Simulation summary

Compound  Symmetry  Functional  Result
HgNaFrSe2  #67  r2SCAN+rVV10  electric field gradient Vzz at Se 35.1 ×10²¹ V/m²; EFG asymmetry (Se) 0.02
Ag2Pd3Sr  #191  r²SCAN  electric field gradient Vzz at Sr 3.13 ×10²¹ V/m²; EFG asymmetry (Sr) 0.00; absolute value of eQV_zz/h at the strontium nucleus 23.1 MHz; position of the highest-frequency peak in the strontium NQR spectrum 3.85 MHz; electric field gradient Vzz at Pd -5.62 ×10²¹ V/m²; EFG asymmetry (Pd) 0.96
Co8Ge  #139  r²SCAN  electric field gradient Vzz at Ge -0.31 ×10²¹ V/m²; EFG asymmetry (Ge) 0.00; absolute value of eQV_zz/h at the germanium nucleus 1.49 MHz; position of the highest-frequency peak in the germanium NQR spectrum 0.248 MHz
Ag2NiV2Te6  P-1  r2SCAN+rVV10  electric field gradient Vzz at Ag -12.7 ×10²¹ V/m²; EFG asymmetry (Ag) 0.75; electric field gradient Vzz at Ni 2.13 ×10²¹ V/m²; EFG asymmetry (Ni) 0.93; absolute value of eQV_zz/h at the nickel nucleus 8.33 MHz; position of the highest-frequency peak in the nickel NQR spectrum 4.73 MHz
Pd3MnSr2As4  #115  r²SCAN  electric field gradient Vzz at Sr 0.92 ×10²¹ V/m²; EFG asymmetry (Sr) 0.67; absolute value of eQV_zz/h at the strontium nucleus 6.77 MHz; position of the highest-frequency peak in the strontium NQR spectrum 1.09 MHz; electric field gradient Vzz at Mn 1.37 ×10²¹ V/m²; EFG asymmetry (Mn) 0.00
ULiRbBr5  #15  r2SCAN+U  electric field gradient Vzz at Rb 4.17 ×10²¹ V/m²; EFG asymmetry (Rb) 0.23; absolute value of eQV_zz/h at the rubidium nucleus 13.5 MHz; position of the highest-frequency peak in the rubidium NQR spectrum 6.80 MHz; electric field gradient Vzz at Li 0.023 ×10²¹ V/m²; EFG asymmetry (Li) 0.76
C10H7Br3N2O  #2  r2SCAN+rVV10  electric field gradient Vzz at O 23.1 ×10²¹ V/m²; EFG asymmetry (O) 0.83; absolute value of eQV_zz/h at the oxygen nucleus 14.3 MHz; position of the highest-frequency peak in the oxygen NQR spectrum 3.90 MHz
RhSrSb  #62  r²SCAN  electric field gradient Vzz at Sb 7.00 ×10²¹ V/m²; EFG asymmetry (Sb) 0.20; absolute value of eQV_zz/h at the antimony nucleus 91.9 MHz; position of the highest-frequency peak in the antimony NQR spectrum 27.4 MHz
C6H14ClNO  #4  r2SCAN+rVV10  electric field gradient Vzz at O -18.8 ×10²¹ V/m²; EFG asymmetry (O) 0.92; absolute value of eQV_zz/h at the oxygen nucleus 11.6 MHz; position of the highest-frequency peak in the oxygen NQR spectrum 3.12 MHz; electric field gradient Vzz at N -2.39 ×10²¹ V/m²; EFG asymmetry (N) 0.93
Mn2Al5  C2/m  r²SCAN  electric field gradient Vzz at Mn -1.03 ×10²¹ V/m²; EFG asymmetry (Mn) 0.16; absolute value of eQV_zz/h at the manganese nucleus 8.21 MHz; position of the highest-frequency peak in the manganese NQR spectrum 2.45 MHz
C32H24Cl2Cu2N4O6  #2  r2SCAN+rVV10  electric field gradient Vzz at Cu -14.1 ×10²¹ V/m²; EFG asymmetry (Cu) 0.58; absolute value of eQV_zz/h at the copper nucleus 74.9 MHz; position of the highest-frequency peak in the copper NQR spectrum 39.5 MHz; electric field gradient Vzz at Cl 4.87 ×10²¹ V/m²; EFG asymmetry (Cl) 0.76
ZrTh2B6C3  #191  r²SCAN  electric field gradient Vzz at C 1.75 ×10²¹ V/m²; EFG asymmetry (C) 0.84
AlIn5Mg6  #71  r²SCAN  electric field gradient Vzz at Al -0.76 ×10²¹ V/m²; EFG asymmetry (Al) 0.17; absolute value of eQV_zz/h at the aluminum nucleus 2.68 MHz; position of the highest-frequency peak in the aluminum NQR spectrum 0.800 MHz
Sr4P2Se  #227  r2SCAN+rVV10  electric field gradient Vzz at Sr -3.14 ×10²¹ V/m²; EFG asymmetry (Sr) 0.00; absolute value of eQV_zz/h at the strontium nucleus 23.2 MHz; position of the highest-frequency peak in the strontium NQR spectrum 3.86 MHz; electric field gradient Vzz at P -2.47 ×10²¹ V/m²; EFG asymmetry (P) 0.00
InPtRuZr  #119  r²SCAN  electric field gradient Vzz at Zr -0.91 ×10²¹ V/m²; EFG asymmetry (Zr) 0.00; absolute value of eQV_zz/h at the zirconium nucleus 3.85 MHz; position of the highest-frequency peak in the zirconium NQR spectrum 1.16 MHz; EFG asymmetry (Ru) 0.00
Au2CoLa8  #12  r²SCAN  electric field gradient Vzz at Co -6.03 ×10²¹ V/m²; EFG asymmetry (Co) 0.57; absolute value of eQV_zz/h at the cobalt nucleus 61.2 MHz; position of the highest-frequency peak in the cobalt NQR spectrum 12.7 MHz